DFT results

According to DD-r²SCANH with spin-orbit coupling, zinc-blende GaP (F-43m) has a DD-r2SCANH minimum direct gap minus fundamental gap of 0.58 eV.
According to DD-r²SCANH with spin-orbit coupling, MgSiXe4F14 (I4) has a DD-r2SCANH minimum direct gap minus fundamental gap of 0.03 eV.
According to DD-r²SCANH with spin-orbit coupling, AlGaP2 (P-4m2) has a DD-r2SCANH minimum direct gap minus fundamental gap of 0.08 eV.
According to DD-r²SCANH with spin-orbit coupling, ZnMg3S4 (Pmn2_1) has a DD-r2SCANH minimum direct gap minus fundamental gap of 0.00 eV.
According to DD-r²SCANH with spin-orbit coupling, MgGeO3 ilmenite has a DD-r2SCANH minimum direct gap minus fundamental gap of 0.11 eV.
At the DD-r²SCANH level, ZnErAsO (P4/nmm) (remark: 4f levels left out) shows a DD-r2SCANH minimum direct gap minus fundamental gap of 0.02 eV.
At the DD-r²SCANH with spin-orbit coupling level, AgKO (I4/mmm) shows a DD-r2SCANH minimum direct gap minus fundamental gap of 0.03 eV.
At the DD-r²SCANH with spin-orbit coupling level, Ca2Sn3O8 (R-3m) shows a DD-r2SCANH minimum direct gap minus fundamental gap of 0.11 eV.